We ran r2SCAN with HSE06 band edges on an Al(Li) center in α-spodumene (LiAlSi2O6) and found that its charge-state transition level (-4/-2) referenced to the VBM is 7.05 eV and its charge-state transition level (-4/-2) under the CBM is 0.49 eV.